TiAl(110) [P4/mmm] grown on CuPN$_2$(101) [I$\bar{4}$2d]
functional: r²SCAN+rVV10
shortest interatomic distance across the interface: 1.91 Å
interface dipole potential: -0.48 eV

SiO$_2$(10$\bar{1}$0) [P3$_2$21] grown on 4H SiC(11$\bar{2}$0)
functional: r²SCAN+rVV10
shortest interatomic distance across the interface: 1.65 Å

CuAu$_3$(100) [Pm$\bar{3}$m] grown on MgO(100) [Fm$\bar{3}$m]
functional: r²SCAN+rVV10
shortest interatomic distance across the interface: 2.03 Å
interface dipole potential: 1.69 eV

Rh(111) [Fm$\bar{3}$m] grown on Lu$_2$SiO$_5$(11$\bar{1}$) [C2/c]
functional: r²SCAN+rVV10
shortest interatomic distance across the interface: 2.05 Å
interface dipole potential: 1.72 eV

W$_5$Si$_3$(100) [I4/mcm] grown on PbSe(100) [Fm$\bar{3}$m]
functional: r²SCAN+rVV10
shortest interatomic distance across the interface: 2.51 Å

RbTbSe$_2$(10$\bar{1}$4) [R$\bar{3}$m] grown on Cu$_2$O(110) [Pn$\bar{3}$m]
functional: r²SCAN+rVV10
shortest interatomic distance across the interface: 2.23 Å

CoGe$_2$(201) [Cmce] grown on GaP(110) [F$\bar{4}$3m]
functional: r²SCAN+rVV10
shortest interatomic distance across the interface: 2.23 Å
interface dipole potential: 0.252 eV

RhSi(100) [P2$_1$3] grown on Sr$_4$As$_2$O(001) [I4/mmm]
functional: r²SCAN+rVV10
shortest interatomic distance across the interface: 2.70 Å
interface dipole potential: 1.84 eV

WN(0001) [P$\bar{6}$m2] grown on NbP(001) [I4$_1$md]
functional: r²SCAN+rVV10
shortest interatomic distance across the interface: 2.68 Å
Φ(WN) − Φ(NbP): 1.14 eV

PrPt$_2$(110) [Fd$\bar{3}$m] grown on PbSe(110) [Fm$\bar{3}$m]
functional: r²SCAN+rVV10
shortest interatomic distance across the interface: 2.76 Å

CrSi$_2$(10$\bar{1}$0) [P6$_2$22] grown on BP(110) [F$\bar{4}$3m]
functional: r²SCAN+rVV10
shortest interatomic distance across the interface: 2.12 Å

Nd(0001) [P6$_3$/mmc] grown on CaZnF$_4$(112) [I4$_1$/a]
functional: r²SCAN+rVV10
shortest interatomic distance across the interface: 2.44 Å
interface dipole potential: 0.277 eV